crystal  symmetry  case  theory  remark  result
Cd2PdO4  Pbam  -  r2SCAN  -  effective mass of electrons 1.60 m0
Li6NBr3  Ibca, #73  self-trapped electron  r2SCAN  no self-trapped carrier was found  polaron binding energy 0.00 eV
MnRaS3  P6_3/mmc, #194  -  r2SCAN  -  effective mass of electrons 0.79 m0
Hf2Te3  P2_1/m, #11  -  r2SCAN+rVV10  -  mean Bader basin volume V_Bader of Hf 15.7 Å^3; mean Bader basin volume V_Bader of Te 35.9 Å^3
TaHf2YO8  I-4m2, #119  lattice fixed to that of YGe2TaO8  PBEsol  without LO-TO splitting  highest-frequency Γ mode without LO–TO splitting 1057 1/cm
calcite-type iron(III) borate  R-3c, #167  geometry optimized at the r²SCAN+U level  G0W0 from r2SCAN+U with spin-orbit coupling  -  calculated Eg 4.2 eV
wurtzite cadmium(II) telluride  -  point defect V_Cd  HSE06  further charges may be stable  (+2/0) thermodynamic transition level above the valence band edge 0.24 eV; (+2/0) thermodynamic transition level below the conduction band edge 1.37 eV; (0/−2) thermodynamic transition level above the valence band edge 0.56 eV; (0/−2) thermodynamic transition level below the conduction band edge 1.05 eV
CaSnAs2O8  C2/m, #12  holes  HSE06 + SOC  -  S (900 K, doping 1e+18 cm⁻³) 787 μV K⁻¹; S (900 K, doping 1e+19 cm⁻³) 588 μV K⁻¹; S (900 K, doping 1e+20 cm⁻³) 390 μV K⁻¹; S (900 K, doping 1e+21 cm⁻³) 192 μV K⁻¹
cesium trifluorostannate  Pnma, #62  -  r2SCAN  -  Cs 5p orbital occupancy per atom 5.9; DOS-weighted average of E − E_VBM over occupied Cs 5p states -6.70 eV; Sn 5s orbital occupancy per atom 1.6; DOS-weighted average of E − E_VBM over occupied Sn 5s states -3.20 eV; Sn 5p orbital occupancy per atom 1.0; DOS-weighted average of E − E_VBM over occupied Sn 5p states -2.89 eV
ordered NaI0.75Br0.25  P2/c, #13  -  r2SCAN+rVV10  -  NN Na–Br separation 3.03 Å; NN Na–I separation 3.11 Å
lukkulaisvaaraite (Pd14Ag2Te9)  -  -  r2SCAN  -  ρ × λ (worst axis) 45.5 ×10⁻¹⁶ Ω m²
ZnRuTi  I4mm, #107  -  r2SCAN  -  zz component of the Ti electric-field-gradient tensor in its principal axis system 0.82 ×10²¹ V/m²; electric field gradient asymmetry η at the titanium nucleus 0.00; magnitude of the Ti quadrupole coupling constant 4.87 MHz; frequency of the uppermost Ti NQR line 1.04 MHz; zz component of the Ru electric-field-gradient tensor in its principal axis system -14.1 ×10²¹ V/m²; electric field gradient asymmetry η at the ruthenium nucleus 0.00
brownmillerite C2A  -  (211) surface plane  r2SCAN  -  surface energy per unit area 1.6 J m⁻²
Zn2Pd5La5  C2/m, #12  point defect Pd_Zn⁰, 36-atom supercell, elemental reference states  HSE06  doubtful: it includes the strain energy of another functional's geometry  defect formation energy -0.9 eV
RhZr6Ge2  P-62m, #189  -  r2SCAN  -  C11 192 GPa; C12 67.2 GPa; C13 114 GPa; C33 145 GPa; C44 68.0 GPa
BiLa3Te3  R-3, #148  electrons  r2SCAN + SOC  The undoped crystal's own electrons and holes change the coefficient by 10 μV/K or more up to 10¹⁹ per cm³ at 600 K and up to 10²⁰ at 900 K, and the second set's often at heavier doping and lower temperature too. Those values hang on the gap, and on giving electrons and holes the same relaxation time. r2SCAN usually makes a gap too narrow. HSE06 gives these bands a gap of 0.49 eV  S (900 K, doping 1e+18 cm⁻³) -91 μV K⁻¹; S (900 K, doping 1e+19 cm⁻³) -158 μV K⁻¹; S (900 K, doping 1e+20 cm⁻³) -231 μV K⁻¹; S (900 K, doping 1e+21 cm⁻³) -92 μV K⁻¹
TaNbS  P4/nmm  -  r2SCAN  -  NN Nb–S separation 2.53 Å; NN Ta–S separation 2.67 Å
In7Ir2Ca  I4/mmm, #139  -  MS0  -  average DOS within approximately ±0.2 eV of the Fermi level 0.537 states/eV per atom
Al8MoTaTi2  Pm, #6  -  GAM  -  average volume per atom 15 Å³ per atom
CdMgAsO4F  C2/c  -  r2SCAN  -  average volume per atom 12 Å³ per atom
CaY2In3  P4/mmm  -  r2SCAN  -  shear elastic modulus 26.4 GPa; Young's modulus E 67.7 GPa; Poisson's ratio 0.28; density 5.77 g/cm3; B 52.3 GPa; universal anisotropy factor AU 3.0
GaAgCa2  Amm2, #38  -  r2SCAN  -  spectral position of the reflectivity minimum 400 nm; reflectivity at the dip wavelength 48 %
ordered Ga0.75Al0.25P  P-43m, #215  (110) surface plane, terminated by Ga2P2 over GaAlP2 and, on the other side, terminated by GaAlP2 over Ga2P2  r2SCAN  -  average surface energy of the two slab faces 0.95 J m⁻²; surface LUMO depth below the bulk conduction band minimum 0.46 eV; mean tensile surface stress τ (in-plane average) 0.6 N/m
Hf4InC2S  P-6m2  -  r2SCAN  -  real dielectric function ε1(633 nm) 3.4; imaginary permittivity ε″ at 633 nm 16